DFT results

compound, space group, method, DOS at EF [per eV per atom]
Sc3S2, R-3m, DFT (r2SCAN), 0.56
Cs3RbTl2F9, P-3m1, DFT (r2SCAN), 0.12
Pt3AgB, Imm2, DFT (r2SCAN), 0.30
NbMnCoIr, Pmmm, DFT (r2SCAN), 0.45